Crystal, Space group, Method, Result
Y2BiAs (yttrium bismuth arsenide), "P4/mmm, No. 123", PBEsol, conventional cell volume (4 atoms) 108.5 Å³; volume per atom 27.13 Å³
In4CN3, "Pm-3m, No. 221", MACE-MPA-0 (machine-learned potential), unit cell volume (8 atoms) 103.9 Å³; volume per atom 12.98 Å³
Hf8Si, I4/mmm, MACE-MPA-0 (machine-learned potential), volume of the conventional unit cell (18 atoms) 375.9 Å³
RbMoBr6 (rubidium molybdenum bromide), "R-3m, No. 166", PBEsol, conventional cell volume (hexagonal axes) 754.0 Å³; number of formula units Z 3
LaPd3Ge (lanthanum palladium germanide), "Imma, No. 74", r²SCAN, cell volume V (Z = 4) 401.4 Å³
Sc2AlBiO6 (scandium aluminum bismuth oxide), "R3, No. 146", PBEsol, cell volume V (hexagonal axes) 355.3 Å³; number of atoms in the cell 30; volume per atom 11.84 Å³
W2Cr4Al3C3 (tungsten chromium aluminum carbide), "C2/c, No. 15", r²SCAN, volume of the unit cell 572.6 Å³; number of atoms in the cell 48
BaCl3 (barium chloride), "P63/mmc, No. 194", r²SCAN+rVV10, volume of the conventional unit cell 206.6 Å³; number of atoms in the cell 8